{"formula": "rhombohedral calcium nickel manganese oxide Ca₃NiMnO₆", "sg": "R-3c", "xc": "r2SCAN+U", "shear modulus of elasticity [GPa]": 79.7, "elastic modulus (E) [GPa]": 199, "ν": 0.25, "ρ_calc [g cm⁻³]": 4.34, "B [GPa]": 133, "universal anisotropy index A^U": 0.26}
{"formula": "tetragonal titanium copper antimonide Ti₅CuSb₂", "sg": "I4/mcm", "xc": "DFT-r2SCAN", "shear modulus of elasticity [GPa]": 61.1, "elastic modulus (E) [GPa]": 157, "ν": 0.29, "ρ_calc [g cm⁻³]": 6.53, "B [GPa]": 122, "universal anisotropy index A^U": 0.55}
{"formula": "trigonal N₄Si₂Ti", "sg": "P-3m1", "xc": "r2SCAN+rVV10", "shear modulus of elasticity [GPa]": 97, "elastic modulus (E) [GPa]": 233}
{"formula": "monoclinic FeNi₄Ga intermetallic", "sg": "C2/m", "xc": "DFT-r2SCAN", "shear modulus of elasticity [GPa]": 73.5, "elastic modulus (E) [GPa]": 196, "ν": 0.33, "ρ_calc [g cm⁻³]": 8.91, "B [GPa]": 193, "universal anisotropy index A^U": 1.9}
{"formula": "tetragonal ClLaTe", "sg": "P4/nmm", "xc": "DFT-r2SCAN", "shear modulus of elasticity [GPa]": 29, "elastic modulus (E) [GPa]": 75}
{"formula": "orthorhombic Sc₆ZnAl₅ intermetallic", "sg": "Cmmm", "xc": "DFT-r2SCAN", "shear modulus of elasticity [GPa]": 46.7, "elastic modulus (E) [GPa]": 118, "ν": 0.26, "ρ_calc [g cm⁻³]": 3.41, "B [GPa]": 82.4, "universal anisotropy index A^U": 5.9}
{"formula": "monoclinic tantalum fluoride TaF₅", "sg": "C2/m", "xc": "r2SCAN+rVV10", "shear modulus of elasticity [GPa]": 17.2, "elastic modulus (E) [GPa]": 40.0, "ν": 0.16, "ρ_calc [g cm⁻³]": 5.77, "B [GPa]": 19.5, "universal anisotropy index A^U": 0.28, "experiment": "density 5 g/cm³ (monoclinic, 298 K)"}
{"formula": "trigonal calcium iron copper arsenide CaFeCuAs₂", "sg": "P3m1", "xc": "DFT-r2SCAN", "shear modulus of elasticity [GPa]": 36, "elastic modulus (E) [GPa]": 93}